Calculated properties

formula; theory; conventional cell volume [Å³]; number of atoms in the cell
Heusler AlNbRu2; rSCAN; 232.8; 16